Simulation summary

crystal; space group; case; theory; remark; result; lab value
hexagonal Ca2MgRh3; P6_3/mmc; -; DFT-r2SCAN; -; "quadrupole coupling size (Mg) 11.3 MHz; highest NQR line (Mg) 3.39 MHz; field gradient Vzz (Rh) -4.88 ×10²¹ V/m²; field gradient's asymmetry (Rh) 0.08"; -
zinc-blende GaAs; F-43m; -; r²SCAN+rVV10; -; lattice constant a 5.646 Å; a = 5.64 Å (zinc-blende)
tetragonal ordered Sn0.1Ge0.3Si0.6; I-4m2; -1% uniaxial strain along [110]; DFT-PBEsol; -; lowest optical phonon at the zone centre (negative if imaginary) 61.71 cm⁻¹; -
BP (001) contacted by TaSi2; -; -; DFT-r2SCAN; -; interface energy 1.92 J/m²; -
monoclinic Au6ZnGa2; C2/m; -; DFT-r2SCAN; -; volume 18.8 Å³/atom; -
alpha-vanadyl sulfate; P4/n; at 600 K; r²SCAN+U+rVV10; -; "median free path (heat carriers) 14 nm; median speed (heat carriers) 3.4 km/s; median lifetime (heat carriers) 3.6 ps"; -
In5S7; C2/m; -; DFT-r2SCAN; -; elastic constant (C46) -4.5 GPa; -
monoclinic KVCl6 (31-5); C2/c; -; r²SCAN+rVV10; -; surface energy 0.20 J/m2; -
hexagonal yttrium oxysulfide; P-3m1; holes; HSE06 + spin-orbit coupling; -; "Seebeck coefficient at 600 K (doping 1e+18 per cm³) 684 μV/K; Seebeck coefficient at 600 K (doping 1e+19 per cm³) 486 μV/K; Seebeck coefficient at 600 K (doping 1e+20 per cm³) 292 μV/K; Seebeck coefficient at 600 K (doping 1e+21 per cm³) 114 μV/K"; -
YbPd5Al2; I4/mmm; -; DFT-r2SCAN; -; net moment 0.00 μB/atom; -
cubic Cs2AgVBr6; Fm-3m; -; r²SCAN+U+rVV10; -; "electrons per atom (filled shells, Br 4p) 5.6; band centre from the valence band top (filled shells, Br 4p) -1.69 eV"; -
triclinic CaBi6O4(AsO4)4; P-1; -; DFT-r2SCAN; -; mean electron mass 1.30 m_e; -
orthorhombic NbV2MoTe8; Pmm2; -; r²SCAN+rVV10; -; "site moments (Nb) -0.24 μB; site moments (Mo) -0.34 μB"; -
monoclinic CuCrF5; C2/c; -; DFT-HSE06; -; "sizes of the largest moments within atomic spheres (Cr) 2.42 μB; sizes of the largest moments within atomic spheres (Cu) 0.83 μB"; -
monoclinic TaNbPdS6; Cm; -; rVV10; -; volume 20.0 Å³/atom; -
trigonal MgHgZnF6; P-31c; -; DFT-r2SCAN; -; "nearest neighbours (Mg–F) 1.98 Å; nearest neighbours (Zn–F) 2.03 Å; nearest neighbours (Hg–F) 2.32 Å"; -
RuRh3Pt12; P4/mmm; -; DFT-r2SCAN; -; "mean Bader charge (Ru) 0.58 e; mean Bader charge (Rh) 0.26 e; mean Bader charge (Pt) -0.11 e"; -
orthorhombic TlBa2DyS5; Cmc2_1; -; r²SCAN+rVV10 shifted to the HSE06 gap; 4f levels left out; "theoretical onset above band gap 0.04 eV; onset of direct absorption at 10 per μm 2.88 eV; direct absorption at 589 nm 3.8 per μm; efficiency of an ideal solar cell 0.5 μm thick by direct absorption 27.2 %"; -
orthorhombic magnesium telluromolybdate; P2_12_12; -; r²SCAN+rVV10 and r²SCAN; -; "strongest Raman line 979 cm-1; strongest Raman line percent of area 25; strongest Raman line efficiency 590 ×10⁻⁹ per cm per sr; total Raman efficiency 2300 ×10⁻⁹ per cm per sr; mean electronic permittivity 4.23"; -
hexagonal Sc2CuAl3; P-6m2; -; SG4; -; theoretical band gap 0.00 eV; -
cubic LaH2 (111) on an orthorhombic AlGaN2 (010) [wurtzite (10-10)] substrate; -; -; r²SCAN+rVV10 with HSE06 band edges; this method failed a lab check: a barrier's change between two metals on one substrate; "electron barrier 1.73 eV; hole barrier 2.66 eV"; -
orthorhombic VFePd4; Cmmm; -; DFT-PBEsol; doubtful; volume 13.8 Å³/atom; -
ScInSn; Cmcm; -; DFT-r2SCAN; -; "quadrupole coupling size (In) 43.5 MHz; highest NQR line (In) 7.16 MHz; field gradient Vzz (Sn) 19.0 ×10²¹ V/m²; field gradient's asymmetry (Sn) 0.62"; -
Ca2BN2F; Pnma; electrons; HSE06 + spin-orbit coupling; -; "Seebeck coefficient at 900 K (doping 1e+18 per cm³) -633 μV/K; Seebeck coefficient at 900 K (doping 1e+19 per cm³) -437 μV/K; Seebeck coefficient at 900 K (doping 1e+20 per cm³) -257 μV/K; Seebeck coefficient at 900 K (doping 1e+21 per cm³) -113 μV/K"; -